First-principles data

Within r²SCAN+rVV10, titanium tetrafluoride (TiF4) (No. 62) is found to have a vibrational entropy at 50 K of 12.5 J/(mol K), a vibrational entropy at 100 K of 38.0 J/(mol K), a vibrational entropy at 200 K of 85.5 J/(mol K), a vibrational entropy at 298 K of 122.0 J/(mol K), a vibrational entropy at 600 K of 199.0 J/(mol K) and a vibrational entropy at 1000 K of 260.0 J/(mol K). Experiment gives it a standard entropy of 133.96 J/(mol K) (298 K).

infinite-layer SrCuO2 (No. 123) was studied in PBEsol+DMFT, where its electronic specific heat coefficient equals 2.764 mJ/(mol K²).

Within PBEsol+DMFT, MoCuPt (No. 107) is found to have an electronic specific heat coefficient of 3.921 mJ/(mol K²).

Sc6MnAs2 (No. 189) was studied in r2SCAN, where its hull distance equals 0.0 meV/atom, its cohesive energy (E_coh) equals 4.46 eV per atom, its density of states at the Fermi level equals 0.42 per eV per atom, its Sommerfeld parameter γ from the bare DOS at EF equals 8.82 mJ/(mol K²) and its density ρ equals 4.27 g/cm³.

Within r2SCAN, Pd2Al in which indium replaces 4 of 8 aluminum atoms is found to have a relative volume change upon formation from the pure elements of -8.83 %, a heat of formation (ΔH_form) of -0.6929 eV/atom and an E(compound) − E(competing phases) of 0.0142 eV/atom.

Within PBEsol+DMFT, Fe3WB4 (No. 7) is found to have an electronic specific heat coefficient of 79.128 mJ/(mol K²).

Within r2SCAN, Sc5Ge2Bi2 (No. 64) is found to have a hull distance of 0.0 meV/atom, a cohesive energy (E_coh) of 4.51 eV per atom, a density of states at the Fermi level of 0.67 per eV per atom, a Sommerfeld parameter γ from the bare DOS at EF of 14.31 mJ/(mol K²), a density ρ of 6.38 g/cm³ and a heat of formation with spin-orbit effects included of -0.885 eV per atom.

Within r2SCAN, Ni3AsSe (No. 26) is found to have a hull distance of 49 meV/atom, a cohesive energy (E_coh) of 4.11 eV per atom, a density of states at the Fermi level of 0.74 per eV per atom, a Sommerfeld parameter γ from the bare DOS at EF of 8.70 mJ/(mol K²) and a density ρ of 7.42 g/cm³.

Within PET-OMAD-S (machine-learned potential), HfAg (No. 129) is found to have a softest optical mode frequency at q = 0 (negative if unstable) of 117.8 1/cm, a mean linear expansion coefficient α at 300 K of 10.31 10⁻⁶/K, a Grüneisen parameter at 300 K of 1.763, a Cp (300 K) of 49.26 J/(mol K) and an absolute entropy at 298.15 K of 80.90 J/(mol K).

In3SnBi (No. 11) was studied in r²SCAN+rVV10, where its hull distance equals 15 meV/atom, its cohesive energy (E_coh) equals 2.79 eV per atom, its density of states at the Fermi level equals 0.39 per eV per atom, its Sommerfeld parameter γ from the bare DOS at EF equals 4.55 mJ/(mol K²), its density ρ equals 8.09 g/cm³ and its heat of formation with spin-orbit effects included equals -0.002 eV per atom.

YAlB4 (No. 65) was studied in r²SCAN, harmonic, where its upper-to-lower edge frequency ratio of the lowest phonon band gap (r2SCAN, 1 if no gap) equals 1, its r2SCAN-calculated energy of zero-point motion equals 91.1 meV/atom and its phonon entropy at 298 K calculated with r2SCAN equals 73.2 J/(mol K).

Within PBEsol+DMFT, Fe2Ir5Ni2 (No. 12) (remark: not the ground state) is found to have an electronic specific heat coefficient of 96.39 mJ/(mol K²).

Within PBEsol+DMFT, TaCo2Al (Fm-3m) is found to have an electronic specific heat coefficient of 20.212 mJ/(mol K²).

Ta6RhPt (Pm-3) was studied in r2SCAN, where its hull distance equals 0.0 meV/atom, its cohesive energy (E_coh) equals 7.77 eV per atom, its density of states at the Fermi level equals 0.73 per eV per atom, its Sommerfeld parameter γ from the bare DOS at EF equals 13.76 mJ/(mol K²), its density ρ equals 16.82 g/cm³ and its heat of formation with spin-orbit effects included equals -0.426 eV per atom.

Within r2SCAN, V2IrSi2 (No. 127) is found to have a hull distance of 76 meV/atom, a cohesive energy (E_coh) of 5.79 eV per atom, a density of states at the Fermi level of 0.38 per eV per atom, a Sommerfeld parameter γ from the bare DOS at EF of 4.45 mJ/(mol K²), a density ρ of 8.43 g/cm³ and a heat of formation with spin-orbit effects included of -0.621 eV per atom.

YRu (No. 166) was studied in PBEsol+DMFT, where its electronic specific heat coefficient equals 4.296 mJ/(mol K²).